{"formula": "ZrTi3Ge2", "sg": "I4mm", "xc": "r2SCAN", "frequency of the lowest Γ-point optical mode (negative values denote imaginary frequencies) [1/cm]": 117.3}
{"formula": "CuHfSc2", "sg": "P4/mmm", "xc": "LAK", "remark": "doubtful: it includes the strain energy of another functional's geometry", "E_form [eV/atom]": -0.05}
{"formula": "NiAs-type magnesium polonide", "sg": "P6_3/mmc", "xc": "r2SCAN+rVV10", "volume [Å³/atom]": 28.5}
{"formula": "AuHfNiSi2", "sg": "I-4m2", "xc": "WC", "N(E) within ~0.4 eV of EF [states/eV per atom]": 0.354}
{"formula": "BaSr3Sb2O", "sg": "I4mm", "xc": "r2SCAN+rVV10", "B0 [GPa]": 42}
{"formula": "IrLa3Mg", "sg": "P-1", "case": "193Ir Mössbauer spectrum", "xc": "r2SCAN", "Ir Mössbauer isomer shift with respect to iridium metal [mm/s]": 2.96}
{"formula": "AgAl2CuO4", "sg": "P-6m2", "xc": "HSE06", "calculated smallest direct band-gap energy Eg,dir [eV]": 3.38}
{"formula": "CoRh6Ga", "sg": "C2/m", "xc": "r2SCAN + SOC", "Co orbital moment for magnetization along the b axis [μ_B]": 0.083}
{"formula": "CuHgInTe3", "sg": "C222_1", "xc": "r2SCAN+rVV10", "volume [Å³/atom]": 31.4}
{"formula": "NbNiSi2", "sg": "P4/nmm", "xc": "r2SCAN", "Nb 4d orbital occupancy per atom": 4.6, "EF-referenced center of mass of the occupied Nb 4d partial DOS [eV]": -2.79, "Ni 3d orbital occupancy per atom": 8.8, "EF-referenced center of mass of the occupied Ni 3d partial DOS [eV]": -2.57, "Si 3p orbital occupancy per atom": 2.8, "EF-referenced center of mass of the occupied Si 3p partial DOS [eV]": -4.01}
{"formula": "zirconium nitride chloride", "sg": "R-3m", "case": "neutral Cl-site vacancy (VCl), Cl-rich", "xc": "r2SCAN+rVV10", "defect formation energy (no ionic relaxation) [eV]": 4.41}
{"formula": "orthorhombic SiSe2", "sg": "Ibam", "xc": "r2SCAN+rVV10", "a-axis CTE at 300 K [ppm/°C]": -12.7, "b-axis CTE at 300 K [ppm/°C]": 97.0, "coefficient of thermal expansion (CTE) in the c direction at 300 K [ppm/°C]": 5.5}